Calculated properties

DFT (r2SCAN) run on Ca3Cu7Al2 in R-3m finished: unit cell volume (hexagonal axes) = 594.0 Å³, number of formula units Z = 3